Simulation summary

formula  symmetry  theory  double refraction  optical index n  measured
bixbyite In2O3  -  r²SCAN, of the electrons alone, at long wavelengths  0.000  2.078  refractive index = 1.95 (at 1250 nm)
ThTiO4  I41/a  r²SCAN, of the electrons alone, at long wavelengths  0.075  2.190  -